Computed values

According to r2SCAN+U, monoclinic CrTiO4 (C2/m, monoclinic) has a Curie point temperature of 88 K, a T_ord (mean field) of 172 K, a paramagnetic Curie–Weiss temperature of 172 K, a bandwidth of the spin-wave dispersion of 66 meV, a spin-wave exchange stiffness D of 58 meV Å² and an exchange stiffness of 0.68 pJ/m.

At the r²SCAN level, tetragonal HfSnO4 (I4_1md, tetragonal) (300 K) shows a phononic part of the thermal conductivity for heat flow along the crystallographic a axis of 18 W/m·K, a lattice thermal conductivity along [010] of 18 W/m·K and a c-axis phonon thermal conductivity k_ph of 25 W/m·K.

According to r2SCAN+rVV10, the (100) face of orthorhombic Cs2Sn2O3 (Pnma, orthorhombic) has a surface energy of 0.18 J m-2.

At the optPBE-vdW level, a neutral zinc-site vacancy in monoclinic Ti5Zn2Ga5 (C2/m, monoclinic) (periodic cell with 36 atoms) shows a density of states N(E) averaged over approximately E_F ± 0.4 eV of 0.690 states/eV per atom.

At the r²SCAN level, orthorhombic KSrF3 (Pmmn, orthorhombic) shows a theoretical E_gap of 6.89 eV.

At the HSE06 level, a defect pair of a fluorine dopant on a carbon site and a magnesium dopant on a silicon site in 4H-silicon carbide shows a metastable trap level E_t − E_v (+/0) of 1.99 eV, a metastable trap depth E_c − E_t (+/0) of 1.15 eV, a metastable trap level E_t − E_v (0/-) of 1.81 eV and a metastable trap depth E_c − E_t (0/-) of 1.33 eV.

At the GGA-PBEsol level, Mg2FeRh4Ge (P4/mmm) shows a density of states N(E) averaged over approximately E_F ± 0.4 eV of 0.348 states/eV per atom, a spin polarization near E_F of -4.66 % and a highest spin magnetic moment among all atomic sites of 3.294 μ_B.

According to r²SCAN, the (111) face of FeSi-type ZrSb (a half layer of Sb termination above Zr) has an electron work function of 3.99 eV.

According to HSE06, a cobalt dopant on a copper site in tetragonal Cu2ZnGaTe4 (I-42m, tetragonal) (substitution level 1/8) has a highest spin magnetic moment among all atomic sites of 2.513 μ_B.

At the HSE06 level, the (0001) surface of LaF3 (P-3c1) (ending in 3 F over F, from the bulk band edges) shows a surface EA of 0.46 eV.

At the r2SCAN with spin–orbit coupling level, rhombohedral Fr2RbVF6 (R-3m, rhombohedral) shows a local orbital moment on V for spin quantisation along the c axis of -0.025 μ_B.

According to r2SCAN+U, KUCl4 (C2/c) has a VBM-referenced center of mass of the occupied Cl 3p partial DOS of -3.64 eV.

At the r2SCAN with HSE06 band edges level, nitrogen on the gallium site in trigonal GaAlN2 (P3m1, trigonal) (at the allowed chemical potentials that minimize its formation energy) shows a defect formation energy E^f for a mid-gap Fermi level of 8.78 eV.

At the r²SCAN level, BaIn2Si3O10 (P21/m) shows a high-frequency dielectric constant of 3.18, an ε_0 − ε_∞ of 6.29, a refraction index of 1.78, a birefringence magnitude of 0.013, a below-bandgap Fresnel reflectance of 0.079 and a high-frequency polarizability α_∞ of 20.5 Å³ per formula unit.

According to r²SCAN, tetragonal BaRhPdIn2 (P4/nmm, tetragonal) has a mean atoms-in-molecules (AIM) basin volume for Ba of 26.3 Å³, a mean atoms-in-molecules (AIM) basin volume for Rh of 26.5 Å³, a mean atoms-in-molecules (AIM) basin volume for Pd of 23.8 Å³ and a mean atoms-in-molecules (AIM) basin volume for In of 22.2 Å³.

According to r²SCAN, cubic Sc6Zn2CN (Fm-3m, cubic) has a density of states at the Fermi energy of 0.77 per eV per atom.

According to LDA, Ag2BiAsSe4 (Imma) has a density of states N(E) averaged over approximately E_F ± 0.4 eV of 0.168 states/eV per atom.

According to HSE06, orthorhombic CaV5O7 (Cmcm, orthorhombic) has a cell volume per atom of 10.3 A^3/atom.

At the rVV10 level, a sheet of CoC4N2H8O4 (C2/m) (1 layer) shows a cleaving energy of 0.53 J m-2.

At the r²SCAN level, orthorhombic Cs3HgSn4 (Pmmn, orthorhombic) shows a Fermi-level density of states g(E_F) in the presence of SOC of 0.37 per eV per atom.

At the PET-MAD-S 1.6 (machine-learned potential) level, orthorhombic CaAuGe2 (Cmcm, orthorhombic) shows a wavenumber of the lowest-lying optical phonon at the Brillouin zone centre (negative if imaginary) of -56.52 cm-1.

At the r2SCAN+U shifted to the HSE06 gap level, monoclinic Sr3AcV2O8 (C2, monoclinic) shows a refractive index at 589 nm in a direction 43° from the a axis of 1.47, a refractive index (589 nm, 44° from c) of 2.13 and a refractive index at 589 nm for light polarized along b of 2.12.

According to r2SCAN+rVV10, the (10-10) face of NiAs-type cobalt arsenide has an electron work function of 5.15 eV.

According to r²SCAN, orthorhombic Ca3Ag3Al8 (Immm, orthorhombic) has a silver 4d occupation number per atom of 9.8, an occupied Ag 4d band centre relative to E_F of -5.54 eV, an aluminum 3p occupation number per atom of 2.6 and an occupied Al 3p band centre relative to E_F of -2.81 eV.

At the HSE06 level, monoclinic HfZrSn2S4Se4 (C2/m, monoclinic) shows a theoretical E_gap of 0.77 eV.

At the GFN1-xTB (tight binding) level, trigonal Ge3Si2C (P3m1, trigonal) (at a pressure of 6 GPa) shows a density of states N(E) averaged over approximately E_F ± 0.4 eV of 0.194 states/eV per atom.

According to GGA-PBEsol, CaZn2Sn2 (I4/mmm) has a crystallographic density D_x of 5.842 g/cc, a mean nearest-neighbour distance of 2.844 Å, a cell parameter a of 4.519 Å, a cell parameter along the c axis of 11.37 Å and a Zn-site bond length averaged over the 4 nearest neighbours of 2.684 Å.

At the GFN1-xTB (tight binding) level, trigonal Ga3Al2BP6 (P3m1, trigonal) (remark: without LO-TO splitting) shows a top zone-centre optical mode of 640 cm-1.

According to r²SCAN, orthorhombic La3Ag2Au9 (Immm, orthorhombic) has a (ρλ)_max (worst transport axis) of 31.4 ×10⁻¹⁶ Ω m².

At the r²SCAN level, triclinic copper(II) tungstate (P-1, triclinic) (600 K) shows a median phonon mean free path for heat conduction of 16 nm, a median group velocity of heat-carrying phonons of 2.6 km/s and a median relaxation time of heat-carrying phonons of 5.5 ps.

At the r2SCAN+rVV10 level, monoclinic C16H12CdCl2N4O2 (C2/c, monoclinic) shows a splitting of the top two valence bands of 0.00 eV.

According to HSE06 with spin–orbit coupling, CdSe/CdS0.5625Se0.4375 on ZnTe(001) has a barrier height for electrons going from CdSe to CdS0.5625Se0.4375 of 0.062 eV, a barrier height for holes going from CdSe to CdS0.5625Se0.4375 of 0.208 eV, a theoretical band gap E_g of CdSe of 1.381 eV and a theoretical band gap E_g of CdS0.5625Se0.4375 of 1.652 eV.